DFT results

Crystal; Symmetry; Functional; Result
trigonal Zn2ZrGeN4; P-3m1; DFT (r2SCAN); "unit cell volume 91.36 Å³; number of atoms in the cell 8"
L12 Ag3Au; Pm-3m; MACE-MPA-0 (machine-learned potential); "unit cell volume 71.86 Å³; number of formula units Z 1"
monoclinic Li2NbO3; C2/m; DFT (r2SCAN); unit cell volume (24 atoms) 229.0 Å³
Hf3C2; R3m; PET-OMAD-S (machine-learned potential); unit cell volume (hexagonal axes, 15 atoms) 220.5 Å³
orthorhombic SnSi2C3; Imm2; DFT (PBEsol); "unit cell volume 143.4 Å³; number of formula units Z 2"
Y3CuAl3Sn2; P-62m; optB88-vdW; "unit cell volume (Z = 1) 198.2 Å³; volume per atom 22.03 Å³"
CaAgSb; F-43m; r²SCAN-L; "unit cell volume (12 atoms) 314.8 Å³; volume per atom 26.24 Å³"
monoclinic Ac2NpPuN6; P2_1/c; DFT (r2SCAN); unit cell volume (20 atoms) 312.8 Å³
sylvite (KCl); -; revTPSS; unit cell volume (Z = 4) 257.7 Å³
tetragonal YB4; P4/mbm; r²SCAN+rVV10; "unit cell volume (Z = 4) 201.8 Å³; volume per atom 10.09 Å³"
breyite (CaSiO3); -; hybrid DFT (HSE06); "unit cell volume 380.4 Å³; number of atoms in the cell 30"
trigonal Zn2Al; P-3m1; DFT (PBEsol); unit cell volume (Z = 1) 44.55 Å³
trigonal Co5Pd4Ni; P3m1; EAM (force field); unit cell volume (Z = 1) 128.0 Å³
monoclinic ordered BaZn0.5Hg1.5AlGe; C2; DFT (r2SCAN); unit cell volume (20 atoms) 488.6 Å³
hexagonal Mn5N; P-6m2; DFT (PBEsol); "unit cell volume 56.52 Å³; number of atoms in the cell 6; volume per atom 9.420 Å³"
cubic Mg3ZnTe4; P-43m; WC; "unit cell volume 256.6 Å³; number of formula units Z 1; volume per atom 32.08 Å³"
triclinic Mg6PdTe35O78; P1; DFT (r2SCAN); "unit cell volume 1720 Å³; number of formula units Z 1"
InTaTe4; P2/c; DFT (PBEsol); unit cell volume (Z = 2) 360.3 Å³
2H-TaSe2; -; optB86b-vdW; unit cell volume (6 atoms) 130.9 Å³
tetragonal Li3AgSc8Ni4; I4/mmm; DFT (r2SCAN); unit cell volume (Z = 2) 584.7 Å³
monoclinic Cu3Sc2AlO6; C2/m; DFT-LDA; "unit cell volume (24 atoms) 270.9 Å³; volume per atom 11.29 Å³"
LiFeSnO4; Cmc21; r²SCAN+U; "unit cell volume 616.0 Å³; number of atoms in the cell 56; volume per atom 11.00 Å³"
monoclinic Li2Ni2TiO5; C2/m; DFT (r2SCAN); unit cell volume (60 atoms) 523.2 Å³
tetragonal PaRuPH; P4/nmm; DFT (r2SCAN); "unit cell volume 109.8 Å³; number of formula units Z 2; volume per atom 13.73 Å³"
tetragonal MgZrO3; P4mm; DFT (r2SCAN); "unit cell volume 70.67 Å³; number of formula units Z 1"
orthorhombic Nb2TiVSi4; Pmm2; DFT (PBEsol); "unit cell volume 117.3 Å³; number of formula units Z 1; volume per atom 14.66 Å³"
Ge2CSi5; Pm; DFT (PBEsol); "unit cell volume 143.5 Å³; number of atoms in the cell 8"
Ca2RhAuN; P4/mmm; DFT (r2SCAN); unit cell volume (Z = 1) 94.59 Å³
tetragonal BaCo2C2; P4/mbm; DFT (r2SCAN); "unit cell volume 174.7 Å³; number of atoms in the cell 10; volume per atom 17.47 Å³"
orthorhombic Ag2ClF2; Fddd; DFT (r2SCAN); unit cell volume (Z = 8) 674.4 Å³
monoclinic Zr3Sc5Pb8; Cm; DFT (PBEsol); "unit cell volume 775.5 Å³; number of atoms in the cell 32"
ZnAl; P4/mmm; DFT (r2SCAN); unit cell volume (6 atoms) 91.08 Å³